First-principles data

Crystal & Space group & Functional & Surface energy for the energetically favored orientation and termination [J m-2] & Work function of the most stable termination of the lowest-energy surface [eV] \\
\hline
InCu₆Ge & Pmm2, no. 25 & r²SCAN+rVV10 & 1.05 & 4.15 \\